Crystal; Symmetry; Method; Result
SrCu2O2; I41/amd; RPBE; "unit cell volume 317.0 Å³; number of atoms in the cell 20"
Co6ZnGeC2; P4/mmm, tetragonal; LDA; "cell volume 97.46 Å³; number of atoms in the cell 10"
Li3PbGaTe4; P-43m; PW91; "conventional cell volume 287.6 Å³; number of formula units Z 1"
YScSb; P4/nmm, tetragonal; vdW-DF-cx; "unit cell volume 149.5 Å³; number of formula units Z 2"
K2Al2Ti3O10; C2/m; r2SCAN+rVV10; "cell volume V 393.4 Å³; number of formula units Z 2"
Tb2BiO2; I4/mmm, tetragonal; r2SCAN; "volume of the conventional unit cell 203.5 Å³; number of formula units Z 2; volume per atom 20.35 Å³"
bismuth oxyselenide; I4/mmm, tetragonal; PBEsol; unit cell volume (Z = 2) 182.2 Å³
Ca2H3AsO6; P-62m; r2SCAN; "unit cell volume (Z = 1) 130.2 Å³; volume per atom 10.85 Å³"
C7H13Cl2Mo2NO6; P-1, triclinic; r2SCAN+rVV10; conventional cell volume (Z = 2) 659.7 Å³
Er3Fe2Si3; Cmcm, orthorhombic; PBEsol; volume of the conventional unit cell (Z = 4) 548.8 Å³
SrMgCuF8; Cm, monoclinic; PBEsol; "volume of the conventional unit cell 299.1 Å³; number of atoms in the cell 22"
CeCu3B2; P6/mmm, hexagonal; PBEsol; unit-cell volume (Z = 1) 71.38 Å³
ordered Si0.5Sn0.5; P6_3mc, hexagonal; WC; "unit cell volume 107.6 Å³; number of atoms in the cell 4; volume per atom 26.89 Å³"
tetragonal perovskite strontium zirconate; -; PBE; conventional cell volume (20 atoms) 284.1 Å³
Fe4PdNi7; P-1, triclinic; EAM (force field); cell volume (Z = 1) 138.2 Å³
Rb2HfBr6; I4/m, tetragonal; PBEsol; "unit-cell volume (18 atoms) 597.8 Å³; volume per atom 33.21 Å³"